Computed values

crystal, space group, method, average volume per atom [Å³/atom]
MnPtO₄, #43, r2SCAN+U, 10.0